DFT results

According to hybrid DFT (HSE06), Mn3 Nb2 Si1 (space group P63/mmc) (remark: doubtful) has a unit cell volume of 188.6 Å³ and a number of formula units Z of 2.

At the SevenNet-0 (machine-learned potential) level, Al1 Mo1 Sb1 (space group I4mm) shows a unit cell volume of 105.1 Å³ and a number of formula units Z of 2.

At the DFT (PBEsol) level, Mo4CoSi (space group I422) shows a unit cell volume (Z = 2) of 167.1 Å³ and a volume per atom of 13.92 Å³.

At the DFT (r2SCAN) level, Na2Sr2NCl3 (space group R-3m) shows a unit cell volume (hexagonal axes, 24 atoms) of 538.8 Å³.

According to DFT (PBEsol), Al1 Au1 Te2 (space group I-42d) has a unit cell volume (16 atoms) of 471.8 Å³.

At the DFT (r2SCAN) level, C3 Hf4 N2 Nb1 (space group R-3m) shows a unit cell volume (hexagonal axes) of 355.0 Å³, a number of atoms in the cell of 30 and a volume per atom of 11.83 Å³.

At the DFT (PBEsol) level, Sc8CuRuRh2 (space group I4/mmm) shows a unit cell volume of 461.2 Å³ and a number of atoms in the cell of 24.

At the DFT (PBEsol) level, Hg1 Ir2 La2 Rh1 (space group C2/m) shows a unit cell volume (Z = 2) of 234.9 Å³ and a volume per atom of 19.57 Å³.

At the DFT (r2SCAN) level, vysotskite (palladium(II) sulfide) shows a unit cell volume (16 atoms) of 277.9 Å³.

According to SCAN+rVV10, In2 S1 Sn2 Te4 (space group P-3m1) has a unit cell volume of 269.9 Å³, a number of formula units Z of 1 and a volume per atom of 29.99 Å³.

At the r2SCAN+rVV10 level, aluminum metaphosphate (space group Pnma) shows a unit cell volume (52 atoms) of 789.4 Å³.

According to DFT (r2SCAN), Al4 Au3 Ir1 Y2 (space group P-4m2) has a unit cell volume of 188.9 Å³ and a number of atoms in the cell of 10.

At the r2SCAN+rVV10 level, Na2TbAcSe4 (space group P2/m) shows a unit cell volume (Z = 1) of 221.4 Å³.

According to MACE-MPA-0 (machine-learned potential), Pb2Cd2SeS3 (space group I4/mmm) has a unit cell volume of 397.4 Å³ and a number of atoms in the cell of 16.

At the MACE-MPA-0 (machine-learned potential) level, MgCdTe2 (space group I-42d) shows a unit cell volume of 570.8 Å³, a number of formula units Z of 4 and a volume per atom of 35.67 Å³.

According to DFT (r2SCAN), Li1 O2 Y1 (space group P63/mmc) has a unit cell volume of 120.3 Å³ and a number of formula units Z of 2.